Computed values

Formula	Space group	System	Theory	Remark	Result
In2S2Se (001) surface	C2/c, No. 15	film thickness 11.9 Å	PET-OMAD-S (machine-learned potential)	-	surface formation energy 0.11 J m-2
Sc6Cu2Ag	Immm, No. 71	-	r2SCAN	-	DOS at the Fermi level 1.00 per eV per atom
ZrW2MoSi8	Pmmm, No. 47	-	r2SCAN	-	density of electronic states g(E) within roughly 0.4 eV on either side of the Fermi level 0.210 states/eV per atom
CuGe12Si16P3	P1, No. 1	point defect Ag_i	r2SCAN	may include the filling of a band, with the framework broken	Ag–host binding energy for a single guest atom -2.24 eV
high-temperature Ba3Y(BO3)3	-	for T = 600 K	r2SCAN	-	3rd-order/2nd-order force ratio in percent for thermal displacements with classical statistics 19; 100 × τ_4ph⁻¹/τ_total⁻¹ for heat-carrying modes 15; coherence contribution to lattice thermal conductivity in percent 42
Rb3VTe2Se2	Fmm2, No. 42	-	r2SCAN+rVV10	-	hole effective mass along the b axis 0.61 m_e; hole effective mass along [001] 1.1 m_e; a-axis hole effective mass 2.9 m_e
Fe2AlSn	P4/mmm, No. 123	-	r2SCAN	-	crystal density 7.19 g/cc; formation energy with respect to competing phases 297 meV/atom; cohesive energy 3.92 eV per atom; N(E_F) 0.55 per eV per atom
CoIr3	I4/mmm, No. 139	-	r2SCAN	not an altermagnet	current spin polarization along the optimal direction 0.00 %; largest altermagnetic band splitting 0.00 eV; average altermagnetic spin splitting 0.000 eV
Hf3Ge2	P4/mbm, No. 127	+6.75% [001]/[110] shear strain	HSE03+SOC	-	density of electronic states g(E) within roughly 0.2 eV on either side of the Fermi level 0.541 states/eV per atom
Ti5NbZn2	I4/mmm	-	r2SCAN	-	Ti–Zn nearest-neighbor distance 2.76 Å; Ti–Nb nearest-neighbor distance 2.79 Å; shortest Ti–Ti bond length 2.79 Å
CuMgO2	I41/amd	-	r2SCAN+U	-	ΔE_hull 49 meV/atom; crystal density 5.23 g/cc
Ag2CdSiTe3Se	Cm	-	r2SCAN + SOC	The undoped crystal's own electrons and holes change the coefficient by 10 μV/K or more up to 10¹⁸ per cm³ at 600 K and up to 10¹⁹ at 900 K, and the second set's often at heavier doping and lower temperature too. Those values hang on the gap, and on giving electrons and holes the same relaxation time. r2SCAN usually makes a gap too narrow. HSE06 gives these bands a gap of 1.01 eV	intrinsic S(300 K) along the σ_max axis -275 μV/K; intrinsic S(600 K) along the σ_max axis -172 μV/K; intrinsic S(900 K) along the σ_max axis -125 μV/K; intrinsic S at T = 300 K along the principal axis with the second-largest σ -870 μV/K; intrinsic S at T = 600 K along the principal axis with the second-largest σ -458 μV/K; intrinsic S at T = 900 K along the principal axis with the second-largest σ -318 μV/K